Simulation summary

α-GaGeTe by DFT-PBEsol => ρ_calc 5.40 g cm⁻³ [experiment: density 5.46 g/cm³ (rhombohedral, calculated from lattice parameters, X-ray)]